Simulation summary

crystal; symmetry; system; expt.; theory; remark; calculated band gap [eV]
MgCd₅S₆; #146; constrained to the MgCd₅Se₆ lattice; -; LAK; -; 1.85
BaPd₄O₈; #166; -; -; HSE06; doubtful: a missing or small moment may come from starting with too little spin, or none; 0.00
SrBi₂O₆; #162; -; optical gap = 2.0 eV (diffuse reflectance); HSE06; -; 2.77
K₂Zn(SeO₃)₂; #166; -; -; HSE06; -; 5.96
C₁₄H₂₂CoN₄O₁₀; #2; -; -; HSE06; -; 4.43
GdNi(SO₄)(OH)₃; #62; -; -; HSE06; -; 5.64
spinel Cu₂GeO₄; -; -; -; HSE06; -; 4.00
LiAgInF₆; #102; -; -; r2SCAN; -; 0.82
PbZn2SeTe2; P3m1; at 2 GPa; -; PBEsol; -; 0.00
Na2CaGeCl6; R3; at 2 GPa; -; HSE06; -; 5.06
HfSb₂O₇; #15; -; -; HSE06; -; 3.38
La₄Si₂O₇Se₃; #141; -; -; HSE06; -; 3.33
ordered Cs₂SeTe₀.₅S₁.₅; #9; P1 ordering, 38% unlike pairs; -; LC-ωPBE; doubtful: a label or description may not fit the structure that was computed; 6.86
KCaCdBr₅; #15; -; -; HSE06; -; 4.56
Fe₂AsTe₃; #6; -; -; HSE06; -; 0.00
RbPb₂NpBr₈; #10; -; -; HSE06; -; 3.01
Ag₃SeF; #14; -; -; r2SCAN; -; 0.23
BaAu₇Ge₂; #65; -; -; r2SCAN; -; 0.00
K2HgSiSSe3; Cm; -; -; PBEsol; -; 0.59
Fe3NbV2(PO4)6; R3; -; -; HSE06; -; 1.60
FrCeAgTe₃; #11; -; -; r2SCAN+rVV10; -; 0.22
C₂N₂S; #61; -; -; GW (G₀W₀@PBE); -; 6.69
lead sesquioxide; #14; (001) slab, t_film = 10.8 Å; -; HISS; -; 2.34
CaPtAs; #109; -; -; r2SCAN; -; 0.00
CdZnAsI; R3m; -; -; HSE06; -; 1.06
RbCuMnTe₂; #119; -; -; mBJ; -; 0.89
Rb2CaVF6; Fm-3m; -; -; HSE06; -; 3.50
ordered Ta₀.₂₅Nb₀.₇₅Mo; #47; -; -; WC; -; 0.00
CaAg7BeIn23As16Se16; P1; -; -; HSEsol; -; 0.57
Na₂Ru(NO)(NO₂)₄(OH)·2H₂O; #12; -; -; HSE06; -; 3.52
AgCd₂InS₄; #121; -; -; G0W0 with spin-orbit coupling; -; 1.84
hashemite (barium chromate); -; -; band gap = 2.6 eV; PBE0; -; 5.32